Simulation summary

- Cu$_{2}$MoO$_{4}$ [No. 15]: DFT-PBEsol volume of the unit cell (Z = 4) 396.1 Å³
- MnRh2Al3 [P4/mmm]: AM05 volume of the unit cell (Z = 1) 76.99 Å³, volume per atom 12.83 Å³
- HS$_{2}$Ta [No. 194]: r2SCAN+D3 unit cell volume 120.8 Å³, number of formula units Z 2
- AlCuY$_{2}$ [No. 225]: PET-OMat-S (machine-learned potential) unit cell volume 363.6 Å³, number of formula units Z 4
- WPt3Cu2 [P4/mmm]: DFT (r2SCAN) unit cell volume 84.43 Å³, number of atoms in the cell 6
- AlRhY [No. 189]: DFT (r2SCAN) conventional cell volume (Z = 3) 171.6 Å³, volume per atom 19.07 Å³
- La$_{5}$S$_{3}$SeTl [No. 8]: DFT-PBEsol volume of the unit cell 536.9 Å³, number of formula units Z 2
- Cu$_{6}$SbSn [No. 25]: PBE+D3 volume of the unit cell 112.3 Å³, number of atoms in the cell 8
- Mg2Pd2TeSeO12 [C2]: hybrid DFT (HSE06) unit cell volume (Z = 2) 389.1 Å³, volume per atom 10.81 Å³
- ordered Mg$_{0.8}$Cd$_{0.2}$S [No. 87]: HSE06+D3 cell volume V (20 atoms) 346.6 Å³
- FeLaTe$_{3}$ [No. 221]: PET-OMat-S (machine-learned potential) unit cell volume (Z = 1) 140.2 Å³
- V4Fe3Ru2 [P-3m1]: DFT (r2SCAN) volume of the conventional unit cell (Z = 1) 115.2 Å³